First-principles data

tetragonal Nb8Re (I4/mmm) by GFN1-xTB (tight binding) → volume of the unit cell (18 atoms) 331.7 Å³
orthorhombic Fe2Pd3Pt2Ni (Pmm2) by PBEsol → volume of the unit cell 108.1 Å³, number of formula units Z 1
Mo3HfS8 (P-6m2) by r²SCAN+D3(BJ) → unit cell volume (12 atoms) 225.6 Å³, volume per atom 18.80 Å³
monoclinic Ir2SbAsTe2 (P21) by r²SCAN → volume of the conventional unit cell 254.1 Å³, number of formula units Z 2
rhombohedral Pb4SnSeTe4 (R3m) by LDA → unit cell volume (hexagonal axes, Z = 3) 920.7 Å³
tetragonal HfWN2 (P4/mmm) by PBE → volume of the conventional unit cell (Z = 1) 43.78 Å³, volume per atom 10.95 Å³
Rb3MgH5 (I4/mcm) by r²SCAN+rVV10 → conventional cell volume 743.0 Å³, number of atoms in the cell 36
triclinic Cu2B2SSe3 (P1) by PBEsol (remark: doubtful: it relaxed to a cell whose proportions differ from the given one's by over 8%) → unit cell volume 252.7 Å³, number of formula units Z 2
trigonal Mn6Al2O (P-3m1) by MACE-MPA-0 (machine-learned potential) → cell volume V 139.2 Å³, number of formula units Z 1
rhombohedral BeHg3S2Te2 (R3m) by HSEsol → volume of the unit cell (hexagonal axes) 630.5 Å³, number of formula units Z 3
rhombohedral Eu2Mo2O7 (R-3m) by r²SCAN+U → unit cell volume (hexagonal axes) 852.1 Å³, number of atoms in the cell 66
rhombohedral Ni3Tl2Se2 (R-3m) by PET-OMat-S (machine-learned potential) → unit-cell volume (hexagonal axes) 395.9 Å³, number of atoms in the cell 21